TaPd₃ (space group Pmmn), at the lattice parameters of TaNi₃
functional: EAM (force field)
remark: without LO-TO splitting
highest optical phonon frequency at Γ: 357 cm^-1

Gd3Y13O24 (space group C2), at 600 K
functional: r²SCAN
cubic anharmonicity of the forces at classical thermal amplitudes as a percentage of the harmonic term: 21
four-phonon percentage of the total scattering rate of heat-carrying phonons: 4
tunnelling contribution as a percentage of thermal conductivity: 16

TlCrGeTe3 (space group P21/m)
functional: r2SCAN+rVV10
V_zz(Tl): 8.81 ×10²¹ V/m²
quadrupole asymmetry parameter for thallium: 0.84
V_zz(Cr): 0.66 ×10²¹ V/m²
quadrupole asymmetry parameter for chromium: 0.34
Cr quadrupolar coupling magnitude: 2.38 MHz
highest pure quadrupole resonance frequency of chromium: 1.21 MHz

La₁₇Sc₁₅O₄₈ (space group P1̄)
functional: r²SCAN
G: 79 GPa
E-modulus: 204 GPa

LuAlO₃ (space group R3m)
functional: HSE06+BSE
remark: doubtful
E_b (lowest direct exciton): 0.588 eV

CuSi₂P₃ (space group Cc), Al_Si defect, site at 0.01 0.25 0.5, multiplicity 4, Wyckoff letter a
functional: HSE06
trap level E_t − E_v (0/-): 0.05 eV
trap depth E_c − E_t (0/-): 0.93 eV

BaSrPtGe (space group R3m), (11-20) surface, 8.8 Å film
functional: r²SCAN
DOS near E_F (about ±0.2 eV): 0.879 states/eV per atom

La₃Pd₄Zn₄ (space group Immm), interchange of one Pd atom and one Zn atom, charge: 0
functional: r²SCAN
site-exchange energy for two neighboring atoms: 0.65 eV

BaSnSi₃O₉ (space group P6̄c2), K_Ba defect
functional: r2SCAN with HSE06 band edges
remark: further charges may be stable
zero-phonon energy for electron capture at a centre of charge 0: 4.41 eV
Franck–Condon shift for electron capture at charge 0: 1.32 eV
mean energy of the phonons coupled to electron capture by a center of charge 0: 75 meV
lower-bound estimate of the Huang–Rhys parameter S for electron trapping in charge state 0: 17.6
classical electron capture barrier ΔE_b (initial charge 0): 1.81 eV
photoluminescence peak energy for radiative recombination of a conduction-band electron with the defect in charge state 0: 3.09 eV

trigonal Si₃N₄ (101̄0) deposited on rhombohedral GeSb₂Te₄ (0001)
functional: r2SCAN+rVV10 with HSE06 band edges
valence-band edge of the film above that of the substrate: -1.99 eV

Zr6O11 (space group Pmm2), (100) surface, ending in Zr2O4 (out of Zr3O6) over Zr3O5 and, on the other side, ending in ZrO2 (out of Zr3O6) over Zr3O5
functional: r²SCAN
γ_avg: 1.35 J/m2
tensile surface stress averaged over both faces and all in-plane directions: 3.2 N/m

C17H16O2 (space group P21)
functional: HSE06
calculated smallest direct gap: 3.92 eV
calculated band gap including spin-orbit coupling: 3.92 eV